Simulation summary

vdW-DF run on IrCuN4 (Cmmm) finished: cell volume = 131.8 Å³, number of atoms in the cell = 12
PET-MAD-S 1.6 (machine-learned potential) run on Ba2CaCl6 (I4/mmm) finished: cell volume (18 atoms) = 536.1 Å³